Q: What does r²SCAN give for ScIrSi2 (Pnma)?
A: The energy above hull (E_hull) is 6 meV/atom, the cohesion energy is 6.06 eV/atom, the electronic DOS g(E_F) is 0.15 per eV per atom, the unrenormalized Sommerfeld coefficient γ_0 is 1.36 mJ/(mol K²), the volumetric mass density is 8.00 g/cm3 and the DFT+SOC formation energy is -0.929 eV/atom.

Task: estimate the r²SCAN result for TiNbRhAu (P4mm).
Answer: energy above hull (E_hull) 92 meV/atom, cohesion energy 5.44 eV/atom, electronic DOS g(E_F) 1.02 per eV per atom, unrenormalized Sommerfeld coefficient γ_0 9.60 mJ/(mol K²), volumetric mass density 11.34 g/cm3 and DFT+SOC formation energy -0.460 eV/atom

Task: estimate the GGA-PBEsol result for A15 Zr3Au.
Answer: lowest zone-centre optic mode frequency (negative when imaginary) 88.84 cm^-1, mean linear expansion coefficient α at room temperature 8.741 ppm/°C, Grüneisen γ(300 K) 1.671, C_p at room temperature 100.28 J/(mol K) and third-law entropy at 298.15 K 156.68 J/(mol K)

Task: estimate the r²SCAN result for Hf6Al2N (Fm-3m).
Answer: C_V at 50 K 76.5 J/(mol K), C_V at 100 K 141.3 J/(mol K), C_V at 200 K 189.9 J/(mol K), C_V at 298 K 206.1 J/(mol K), C_V at 600 K 219.6 J/(mol K) and C_V at 1000 K 222.3 J/(mol K)

Task: estimate the PBEsol+DMFT result for ZrCrIr6 (P4/mmm).
Answer: electronic specific heat coefficient 18.584 mJ/(mol K²)

Task: estimate the r2SCAN+U result for FeRuO4 (P21/c).
Answer: 50 K vibrational entropy 3.6 J/(mol K), 100 K vibrational entropy 19.2 J/(mol K), 200 K vibrational entropy 61.2 J/(mol K), 298 K vibrational entropy 100.8 J/(mol K), 600 K vibrational entropy 189.6 J/(mol K) and 1000 K vibrational entropy 262.2 J/(mol K)

Task: estimate the r²SCAN result for LaGe3 (R-3m).
Answer: energy above hull (E_hull) 101 meV/atom, cohesion energy 4.36 eV/atom, electronic DOS g(E_F) 0.43 per eV per atom, unrenormalized Sommerfeld coefficient γ_0 4.04 mJ/(mol K²) and volumetric mass density 6.74 g/cm3

Task: estimate the r²SCAN result for Ni3Te4Se2 (C2/m).
Answer: energy above hull (E_hull) 27 meV/atom, cohesion energy 3.35 eV/atom, electronic DOS g(E_F) 0.52 per eV per atom, unrenormalized Sommerfeld coefficient γ_0 10.98 mJ/(mol K²), volumetric mass density 7.39 g/cm3 and DFT+SOC formation energy -0.229 eV/atom

Task: estimate the r²SCAN result for NiPtAl2 (P4/mmm).
Answer: energy above hull (E_hull) 64 meV/atom, cohesion energy 5.21 eV/atom, electronic DOS g(E_F) 0.36 per eV per atom, unrenormalized Sommerfeld coefficient γ_0 3.36 mJ/(mol K²), volumetric mass density 9.77 g/cm3 and DFT+SOC formation energy -0.812 eV/atom

Q: What does r²SCAN give for La4Pt (I4/m)?
A: The energy above hull (E_hull) is 77 meV/atom, the cohesion energy is 4.77 eV/atom, the electronic DOS g(E_F) is 0.77 per eV per atom, the unrenormalized Sommerfeld coefficient γ_0 is 9.05 mJ/(mol K²), the volumetric mass density is 7.48 g/cm3 and the DFT+SOC formation energy is -0.474 eV/atom.

Q: What does PBEsol+DMFT give for Hf2RuRh (P4/mmm) (superlattice period 1 + 1)?
A: The electronic specific heat coefficient is 6.016 mJ/(mol K²).

Task: estimate the r²SCAN result for IrAg2Ga8 (C2/m).
Answer: energy above hull (E_hull) 64 meV/atom, cohesion energy 3.33 eV/atom, electronic DOS g(E_F) 0.24 per eV per atom, unrenormalized Sommerfeld coefficient γ_0 6.2 mJ/(mol K²), volumetric mass density 8.23 g/cm3 and DFT+SOC formation energy -0.097 eV/atom

Q: What does r2SCAN+rVV10 give for BaAg2AuBr8 (P-1)?
A: The energy above hull (E_hull) is 58 meV/atom, the cohesion energy is 2.82 eV/atom, the electronic DOS g(E_F) is 0.29 per eV per atom, the unrenormalized Sommerfeld coefficient γ_0 is 8.2 mJ/(mol K²), the volumetric mass density is 5.33 g/cm3 and the DFT+SOC formation energy is -0.804 eV/atom.

Task: estimate the r2SCAN+rVV10 result for Bi2MgSe4 (R-3m).
Answer: C_V at 50 K 78.4 J/(mol K), C_V at 100 K 134.4 J/(mol K), C_V at 200 K 162.4 J/(mol K), C_V at 298 K 168.7 J/(mol K), C_V at 600 K 172.9 J/(mol K) and C_V at 1000 K 174.3 J/(mol K)

Task: estimate the r²SCAN result for SrScIn4O8 (R3m).
Answer: energy above hull (E_hull) 116 meV/atom, cohesion energy 4.97 eV/atom, electronic DOS g(E_F) 0.13 per eV per atom, unrenormalized Sommerfeld coefficient γ_0 4.2 mJ/(mol K²) and volumetric mass density 5.88 g/cm3

Q: What does r²SCAN give for Ba3Ag2Ga4 (C2/m)?
A: The energy above hull (E_hull) is 115 meV/atom, the cohesion energy is 2.95 eV/atom, the electronic DOS g(E_F) is 0.50 per eV per atom, the unrenormalized Sommerfeld coefficient γ_0 is 10.62 mJ/(mol K²) and the volumetric mass density is 5.78 g/cm3.

Q: What does r²SCAN give for LaPdPt2Ga2 (Cmmm)?
A: The energy above hull (E_hull) is 40 meV/atom, the cohesion energy is 5.14 eV/atom, the electronic DOS g(E_F) is 0.38 per eV per atom, the unrenormalized Sommerfeld coefficient γ_0 is 5.40 mJ/(mol K²), the volumetric mass density is 11.72 g/cm3 and the DFT+SOC formation energy is -0.946 eV/atom.

Task: estimate the r²SCAN result for SrCoOSe (P63mc).
Answer: C_V at 50 K 26.8 J/(mol K), C_V at 100 K 56.0 J/(mol K), C_V at 200 K 80.8 J/(mol K), C_V at 298 K 89.6 J/(mol K), C_V at 600 K 96.8 J/(mol K) and C_V at 1000 K 98.8 J/(mol K)

Task: estimate the r²SCAN result for Fe3Ir (R-3m).
Answer: energy above hull (E_hull) 57 meV/atom, cohesion energy 5.39 eV/atom, electronic DOS g(E_F) 0.39 per eV per atom, unrenormalized Sommerfeld coefficient γ_0 3.68 mJ/(mol K²), volumetric mass density 11.65 g/cm3 and DFT+SOC formation energy -0.107 eV/atom

Task: estimate the r²SCAN result for Pr6Fe13Ag (I4/mcm).
Answer: energy above hull (E_hull) 37 meV/atom, electronic DOS g(E_F) 0.84 per eV per atom, unrenormalized Sommerfeld coefficient γ_0 39.6 mJ/(mol K²), volumetric mass density 7.25 g/cm3 and total mag. moment w/o 4f contribution 0.00 μB per formula unit

Task: estimate the r²SCAN result for Fe5Si (P-3m1).
Answer: energy above hull (E_hull) 1 meV/atom, cohesion energy 4.82 eV/atom, electronic DOS g(E_F) 0.64 per eV per atom, unrenormalized Sommerfeld coefficient γ_0 9.06 mJ/(mol K²) and volumetric mass density 7.42 g/cm3

Q: What does r2SCAN+rVV10 give for In5SnBi2 (Pbam)?
A: The energy above hull (E_hull) is 77 meV/atom, the cohesion energy is 2.67 eV/atom, the electronic DOS g(E_F) is 0.44 per eV per atom, the unrenormalized Sommerfeld coefficient γ_0 is 8.24 mJ/(mol K²), the volumetric mass density is 8.33 g/cm3 and the DFT+SOC formation energy is 0.057 eV/atom.

Task: estimate the PBEsol+DMFT result for the (100) surface of PdCo2Ge2 (P4/mbm) (10.2 Å film).
Answer: electronic specific heat coefficient 22.130 mJ/(mol K²)

Task: estimate the r2SCAN, harmonic result for LaScTeO6 (P-31c).
Answer: high-to-low edge ratio of the lowest-lying vibrational band gap at the r2SCAN level (1 if no gap opens) 1.08, r2SCAN-calculated energy of zero-point motion 67.9 meV/atom and lattice vibrational entropy (r2SCAN, T = 298 K) 175.5 J/(mol K)